First-principles data

r2SCAN with independent particles and HSE06's gap, at 589 nm gives cubic Rb2KGaF6 a birefringence Δn at 589 nm for a photon energy below the direct gap of 0.000 and a refractive index at 589 nm (for photon energies below the direct gap) of 1.43.